Task: estimate the a search for surface states (r2SCAN, from the crystal's gap and with no slab) result for Ge$_5$Te$_6$ (P$\bar{3}$1c, #163) (remark: with no slab calculated).
Answer: surface band gap (semilocal DFT) 0.00 eV